{"formula": "Pb3CuGe5O14", "sg": "C2/c", "xc": "r²SCAN+U", "distance to the convex hull [meV atom⁻¹]": 0.0, "crystal density [g/cc]": 6.67, "formation enthalpy with spin-orbit coupling [eV atom⁻¹]": -1.660}
{"formula": "Ag1 O8 Pd6 Y1", "sg": "Pm-3, no. 200", "xc": "r2SCAN meta-GGA", "abs. cross section per particle volume (small sphere in water, 400–700 nm) [μm²/μm³]": 17, "abs. cross section per particle volume (small sphere in water, 700–1350 nm) [μm²/μm³]": 4.8}